K₂Mg₃Br₈ (C2/m, No. 12) / r²SCAN+rVV10 / field gradient Vzz (K): -1.64 ×10²¹ V/m² / field gradient's asymmetry (K): 0.12 / quadrupole coupling size (K): 2.39 MHz / highest NQR line (K): 1.20 MHz
LuSbSe (I4/mmm, No. 139), lattice fixed to that of ScSbSe / optB88-vdW / theoretical band gap: 0.0 eV
B2 TiBe / DFT-r2SCAN / plasma frequency: 2.47 eV / rms Fermi velocity: 3.52 ×10⁵ m/s / resistivity times mean free path: 29.8 ×10⁻¹⁶ Ω m²
GdZnPO (R-3m) / DFT-r2SCAN (remark: without LO-TO splitting) / highest zone-center phonon frequency: 450 cm-1
melt-quenched amorphous SiN₁.₃₃₃, B incorporated on the Si site / DFT-HSE06 (remark: this method missed its lab check in oxides; a learned potential made the glass; only 2 of 6 sites gave a value) / standard deviation over sites of the vertical level above valence band (charge -1 to 0): 0.19 eV
ScZr₂Co₃ (P4/mmm, No. 123) / DFT-r2SCAN / mean interband ε2 from 800 to 2500 nm: 15
CsSr₂Br₅ (Immm, No. 71) / r²SCAN+rVV10 / mean Bader charge (Cs): 0.86 e / mean Bader charge (Sr): 1.59 e / mean Bader charge (Br): -0.81 e
SrRu₂P₂ (I4/mmm, No. 139) / DFT-r2SCAN / thermal expansion at 300 K (a): 4.0 ppm/K / thermal expansion at 300 K (b): 4.0 ppm/K / thermal expansion at 300 K (c): 20.0 ppm/K
La₆Rh₄Pd (I4̄2m, No. 121) / DFT-r2SCAN / reflectance (450 nm): 51 % / reflectance (550 nm): 53 % / reflectance (633 nm): 53 % / reflectance (650 nm): 53 %
Cu₅Ag₂ (I4/mmm, No. 139) / DFT-r2SCAN (remark: metallic, and in good metals electrons carry most of the heat) / bulk over shear modulus: 4.46 / longitudinal sound speed: 4.29 km/s / transverse sound speed: 1.78 km/s / mean sound speed: 2.02 km/s / Debye temperature: 255 K / minimum lattice thermal conductivity: 0.79 W/(m K)
melt-quenched amorphous Si–Zr–O–N (28.9 at.% Si, 8.1 at.% Zr, 40.9 at.% O and 22 at.% N) / r²SCAN+rVV10 (remark: a learned potential made the glass; this method failed its lab check; its conductivities tend to be low) / Allen-Feldman thermal conductivity (600 K): 1.06 W/(m K)
TiAu4 (I4/m), +1% biaxial strain in the (001) plane / DFT-r2SCAN / strain normal to the (001) plane: -1.581 %
Ti₂SnO₆ (P3̄1m, No. 162), N incorporated on the O sublattice / r²SCAN with HSE06 band edges / unpaired electrons (charge +2): 1 / unpaired electrons (charge +1): 0.00 / unpaired electrons (charge -1): 0.00
BaSrMgP₂ (Cmc2₁, No. 36) / r²SCAN+rVV10 and r²SCAN / strongest Raman line: 108 cm-1 / strongest Raman line percent of area: 21 / strongest Raman line efficiency: 490 ×10⁻⁹ per cm per sr / total Raman efficiency: 2400 ×10⁻⁹ per cm per sr / mean electronic permittivity: 7.36
calcium carbodiimide (CaCN₂) (R3̄m, No. 166), hole self-trapping / DFT-r2SCAN / trapping energy: 0.17 eV / level above valence band: 0.86 eV / distortion energy: 0.69 eV
K₂InBiI₆ (R3̄, No. 148) / DFT-r2SCAN / static dielectric constant: 19
Ta₂Zr (C2/m, No. 12) / optB88-vdW / density of states within about 0.4 eV of the Fermi level: 1.331 states/eV per atom
LaYCu₂ (P4/mmm, No. 123) / r²SCAN+SOC / volume: 22 Å³/atom
Zr2MnGe2 (C2/m) / DFT-r2SCAN / states at the Fermi level: 0.48 per eV per atom
Zn₂GeP₂Se (I4̄m2, No. 119) / DFT-r2SCAN / volume: 21 Å³/atom
Nb₃B₂ (P4/mbm, No. 127) / DFT-r2SCAN / shear modulus: 176 GPa / Young's modulus: 426 GPa / Poisson ratio: 0.21 / density: 7.86 g/cm³ / hydrostatic bulk modulus: 245 GPa / universal anisotropy index: 0.05; vs lab value: density 7.95 g/cm³ (tetragonal, theoretical density from lattice)
2D heterostructure aluminum oxychloride/hafnium trisulfide / HSE06 with r²SCAN's spin-orbit shift / theoretical lower sheet's gap: 1.94 eV / theoretical upper sheet's gap: 7.51 eV
InAlAsSb (110) (Pmn2₁, No. 31), 3.7 Å thick film / DFT-HSE06 / surface electron affinity: 3.3 eV
Fr2KCeF6 (Fm-3m) / r²SCAN+U / mean Bader charge (Fr): 0.93 e / mean Bader charge (K): 0.89 e / mean Bader charge (Ce): 2.27 e / mean Bader charge (F): -0.84 e
Y₂ScFe₉ (R3̄m, No. 166) / DFT-r2SCAN / volume: 15 Å³/atom
MgPt₅Au₂ (I4/mmm, No. 139) / DFT-r2SCAN / formation energy: -0.3 eV/atom
CoGa₄Al (I4/mcm, No. 140) / DFT-r2SCAN / formation energy: -0.1 eV/atom
MgRh (C2/m, No. 12) / DFT-r2SCAN / resistivity times mean free path along worst axis: 24.7 ×10⁻¹⁶ Ω m²
amorphous Zr53Ta47 oxide / r²SCAN with HSE06's shift (remark: a learned potential made the glass) / theoretical Tauc gap: 4.877 eV / refractive index at 633 nm: 2.168
Sr₂Au₃GaAl₄ (100) (P4̄m2, No. 115), SrAuGaAl₂-terminated, with SrAu₂Al₂ beneath / DFT-r2SCAN / work function: 3.8 eV
BiSnSbO₆ (P312, No. 149), Nb incorporated on the Sn sublattice / r²SCAN with HSE06 band edges (remark: further charges may be stable) / transition level above valence band (+1/0): 2.48 eV
ZrTaSe₂Te₂ (P3̄m1, No. 164), pressure: 0.5 GPa / r²SCAN+D3(BJ) / density of states within about 0.2 eV of the Fermi level: 0.457 states/eV per atom